DFT results

Crystal	Space group	Method	Result
Ti12MoSn3	Pmmm, #47	r2SCAN meta-GGA	dNN(Ti–Ti) 2.49 Å; closest Ti–Mo contact distance 2.72 Å; closest Ti–Sn contact distance 2.87 Å
Mg7Ag2Au2	Imm2	r2SCAN meta-GGA	closest Mg–Au contact distance 2.73 Å; closest Mg–Ag contact distance 2.76 Å
W6Mo	R-3, #148	r2SCAN meta-GGA	closest W–Mo contact distance 2.74 Å; dNN(W–W) 2.74 Å
CrIrAl2	Fm-3m, #225	r2SCAN meta-GGA	closest Cr–Al contact distance 2.61 Å; closest Ir–Al contact distance 2.61 Å
Mg2NiRuAs2	Ibam	r2SCAN meta-GGA	closest Ni–As contact distance 2.45 Å; closest Ru–As contact distance 2.49 Å; closest Mg–As contact distance 2.70 Å
SrCu7F12	Immm, #71	r2SCAN+U	closest Cu–F contact distance 1.91 Å; closest Sr–F contact distance 2.62 Å
LaPt4Ga2Al	R-3m, #166	r2SCAN meta-GGA	closest Pt–Al contact distance 2.49 Å; closest Pt–Ga contact distance 2.52 Å; closest La–Pt contact distance 3.16 Å
Na2OsO4	P-62m, #189	r2SCAN meta-GGA	closest Os–O contact distance 1.78 Å; closest Na–O contact distance 2.26 Å
NaZnFe2(PO4)3	P212121, #19	r2SCAN+U	closest P–O contact distance 1.51 Å; closest Fe–O contact distance 1.86 Å; closest Zn–O contact distance 1.92 Å; closest Na–O contact distance 2.37 Å
Cs2NaInBr4	P2/m, #10	r2SCAN+rVV10	closest Na–Br contact distance 3.07 Å; closest In–Br contact distance 3.27 Å; closest Cs–Br contact distance 3.48 Å
PdGeSe3	C2/m, #12	r2SCAN+rVV10	closest Ge–Se contact distance 2.37 Å; closest Pd–Se contact distance 2.45 Å
Rb2LaThS4	P2/m, #10	r2SCAN+rVV10	closest Th–S contact distance 2.82 Å; closest La–S contact distance 2.92 Å; closest Rb–S contact distance 3.28 Å
Rb2SnI2Br4	I4/m	r2SCAN+rVV10	closest Sn–Br contact distance 2.63 Å; closest Sn–I contact distance 2.85 Å; closest Rb–Br contact distance 3.60 Å
CaCdInCl5	C2/c, #15	r2SCAN+rVV10	closest Cd–Cl contact distance 2.47 Å; closest Ca–Cl contact distance 2.66 Å; closest In–Cl contact distance 2.91 Å
Ba3Al2ThO8	P-3m1	r2SCAN meta-GGA	closest Al–O contact distance 1.71 Å; closest Th–O contact distance 2.30 Å; closest Ba–O contact distance 2.34 Å
SrNi2Rh	R3m	r2SCAN meta-GGA	dNN(Ni–Ni) 2.42 Å; closest Ni–Rh contact distance 2.43 Å; closest Sr–Ni contact distance 2.85 Å
NbSn5	Pmma, #51	r2SCAN meta-GGA	closest Nb–Sn contact distance 2.80 Å; dNN(Sn–Sn) 2.99 Å
Er2Au2Sn	P42/mnm, #136	r2SCAN meta-GGA	dNN(Au–Au) 2.83 Å; closest Er–Au contact distance 2.89 Å; closest Au–Sn contact distance 3.07 Å
Cr3TeI7	P3m1, #156	r2SCAN+U+rVV10	closest Cr–Te contact distance 2.72 Å; closest Cr–I contact distance 2.75 Å
In3Ga4Ge2	P-62m	r2SCAN meta-GGA	closest Ga–Ge contact distance 2.72 Å; dNN(Ga–Ga) 2.82 Å; closest In–Ga contact distance 2.93 Å
ScZrPtGa	Amm2, #38	r2SCAN meta-GGA	closest Pt–Ga contact distance 2.71 Å; closest Zr–Pt contact distance 2.77 Å; closest Sc–Pt contact distance 2.80 Å
CrNi6Pd	P4/mmm	r2SCAN meta-GGA	closest Cr–Ni contact distance 2.49 Å; dNN(Ni–Ni) 2.49 Å; closest Ni–Pd contact distance 2.52 Å
C10H10N4O	P-1, #2	r2SCAN+rVV10	closest H–O contact distance 0.97 Å; closest C–H contact distance 1.08 Å; closest C–N contact distance 1.30 Å; dNN(N–N) 1.36 Å; dNN(C–C) 1.38 Å
PtAu4	Cmmm, #65	r2SCAN meta-GGA	dNN(Au–Au) 2.75 Å; dNN(Pt–Pt) 2.82 Å